Computed values

Task: estimate the DFT (r2SCAN) result for PuBiCaO6 (P-31c).
Answer: effective density of states in the valence band at room temperature 4.8e+20 cm⁻³, energy separation to the next valence band of the same spin 0.00 eV and energy offset to the valence-band maximum of the other spin channel 0.05 eV

Task: estimate the DFT (r2SCAN) result for Bi13O20 (I23).
Answer: effective density of states in the valence band at room temperature 4.5e+20 cm⁻³, energy separation to the next valence band of the same spin 0.67 eV and energy offset to the valence-band maximum of the other spin channel 0.68 eV

Q: What does r2SCAN+U give for LiCoRuF6 (P-31c)?
A: The effective density of states in the valence band at room temperature is 2.3e+21 cm⁻³, the energy separation to the next valence band of the same spin is 0.00 eV and the energy offset to the valence-band maximum of the other spin channel is 0.29 eV.

Task: estimate the r2SCAN+U result for V2OF5 (C2).
Answer: effective density of states in the valence band at room temperature 8.7e+20 cm⁻³, energy separation to the next valence band of the same spin 0.00 eV and energy offset to the valence-band maximum of the other spin channel 2.79 eV

Q: What does r2SCAN+U+rVV10 give for Co(AsF6)2 (P-1)?
A: The effective density of states in the valence band at room temperature is 3e+21 cm⁻³ and the energy separation to the next valence band of the same spin is 0.00 eV.

Task: estimate the DFT (r2SCAN) result for WGdO4Br (P-1).
Answer: effective density of states in the valence band at room temperature 2.1e+20 cm⁻³, energy separation to the next valence band of the same spin 0.59 eV and energy offset to the valence-band maximum of the other spin channel 0.03 eV

Task: estimate the r2SCAN+rVV10 result for C12H10CoN6O6 (P2_1/c).
Answer: effective density of states in the valence band at room temperature 2e+21 cm⁻³, energy separation to the next valence band of the same spin 0.00 eV and energy offset to the valence-band maximum of the other spin channel 0.40 eV

Task: estimate the r2SCAN+U result for VSc2CaO6 (P1).
Answer: effective density of states in the valence band at room temperature 4.5e+20 cm⁻³, energy separation to the next valence band of the same spin 1.43 eV and energy offset to the valence-band maximum of the other spin channel 1.46 eV

Task: estimate the r2SCAN+rVV10 result for USrRb2Te4 (P2/m).
Answer: effective density of states in the valence band at room temperature 3.4e+19 cm⁻³, energy separation to the next valence band of the same spin 0.37 eV and energy offset to the valence-band maximum of the other spin channel 0.56 eV

Task: estimate the r2SCAN+rVV10 result for CuAs2F12 (P-1).
Answer: effective density of states in the valence band at room temperature 1.8e+21 cm⁻³ and energy separation to the next valence band of the same spin 0.78 eV

Q: What does DFT (r2SCAN) give for hexagonal InGdO3?
A: The effective density of states in the valence band at room temperature is 2.8e+20 cm⁻³, the energy separation to the next valence band of the same spin is 0.00 eV and the energy offset to the valence-band maximum of the other spin channel is 0.04 eV.

Task: estimate the HSE06 + spin-orbit coupling result for BiLaOSe2 (P4/nmm).
Answer: effective density of states in the valence band at room temperature 4.4e+19 cm⁻³

Task: estimate the r2SCAN+U result for NiBiO3 (R3).
Answer: effective density of states in the valence band at room temperature 2.9e+20 cm⁻³, energy separation to the next valence band of the same spin 0.66 eV and energy offset to the valence-band maximum of the other spin channel 0.12 eV

Q: What does DFT (r2SCAN) give for GdAcV2O8 (I-4m2)?
A: The effective density of states in the valence band at room temperature is 4.2e+20 cm⁻³, the energy separation to the next valence band of the same spin is 0.00 eV and the energy offset to the valence-band maximum of the other spin channel is 0.02 eV.

Task: estimate the DFT (r2SCAN) result for Eu2ZnB2O6 (C2/m).
Answer: effective density of states in the valence band at room temperature 1.1e+21 cm⁻³ and energy separation to the next valence band of the same spin 0.00 eV

Task: estimate the DFT (r2SCAN) result for RbCrS2 (R-3m).
Answer: effective density of states in the valence band at room temperature 2.6e+20 cm⁻³, energy separation to the next valence band of the same spin 0.01 eV and energy offset to the valence-band maximum of the other spin channel 0.21 eV

Q: What does r2SCAN+U give for CaNi3C4O12 (R32)?
A: The effective density of states in the valence band at room temperature is 7.9e+19 cm⁻³, the energy separation to the next valence band of the same spin is 0.09 eV and the energy offset to the valence-band maximum of the other spin channel is 0.21 eV.

Q: What does DFT (r2SCAN) give for MoPa2CaO8 (Cmmm)?
A: The effective density of states in the valence band at room temperature is 1.3e+20 cm⁻³, the energy separation to the next valence band of the same spin is 0.07 eV and the energy offset to the valence-band maximum of the other spin channel is 2.33 eV.

Q: What does r2SCAN+U give for Ba2MnUO6 (Fm-3m)?
A: The effective density of states in the valence band at room temperature is 9.4e+20 cm⁻³, the energy separation to the next valence band of the same spin is 0.00 eV and the energy offset to the valence-band maximum of the other spin channel is 1.60 eV.

Q: What does DFT (r2SCAN) give for PuHg2F8 (C2)?
A: The effective density of states in the valence band at room temperature is 5.1e+20 cm⁻³, the energy separation to the next valence band of the same spin is 0.04 eV and the energy offset to the valence-band maximum of the other spin channel is 0.83 eV.

Q: What does DFT (r2SCAN) give for RbNa(O2)2 (P-1)?
A: The effective density of states in the valence band at room temperature is 1.1e+21 cm⁻³, the energy separation to the next valence band of the same spin is 0.01 eV and the energy offset to the valence-band maximum of the other spin channel is 0.49 eV.

Q: What does r2SCAN+U give for VTiF6 (R-3)?
A: The effective density of states in the valence band at room temperature is 3e+21 cm⁻³ and the energy separation to the next valence band of the same spin is 0.00 eV.

Task: estimate the r2SCAN+U result for FeMn3Li4O8 (R-3m).
Answer: effective density of states in the valence band at room temperature 3.1e+19 cm⁻³, energy separation to the next valence band of the same spin 0.08 eV and energy offset to the valence-band maximum of the other spin channel 1.74 eV